Simulation summary

crystal	space group	system	functional	result
CrB-type VB	Cmcm, #63	-	r²SCAN	lowest principal value of ρ$_e$-ph at room temperature from r2SCAN with any correction for spin-orbit interaction 8.86 micro-ohm cm
Ti$_3$MoC$_4$	R-3m, #166	spin-orbit: if heavy	r²SCAN	lowest principal value of ρ$_e$-ph at room temperature from r2SCAN with any correction for spin-orbit interaction 35.44 micro-ohm cm; r2SCAN electrical resistivity anisotropy ratio (max/min, including any SOC correction) 8.76; ρ$_{ph}$(77 K) from Ziman's formula (r2SCAN, with any SOC correction) 2.53 micro-ohm cm; temperature coefficient of the phonon-limited resistivity at room temperature 0.523 % per K; Drude relaxation time at room temperature (r2SCAN, with any spin-orbit correction) 29.3 fs; plasma frequency (r2SCAN, with any SOC correction) 1.82 eV
orthorhombic Ni2CuB	No. 63	spin-orbit: if heavy	r²SCAN	lowest principal value of ρ$_e$-ph at room temperature from r2SCAN with any correction for spin-orbit interaction 10.05 micro-ohm cm; r2SCAN electrical resistivity anisotropy ratio (max/min, including any SOC correction) 1.20; ρ$_{ph}$(77 K) from Ziman's formula (r2SCAN, with any SOC correction) 1.48 micro-ohm cm; (1/ρ)(dρ/dT) of the phonon-limited resistivity at room temperature in r2SCAN with any SOC correction 0.394 % per K; Drude relaxation time at room temperature (r2SCAN, with any spin-orbit correction) 15.8 fs; plasma frequency (r2SCAN, with any SOC correction) 5.31 eV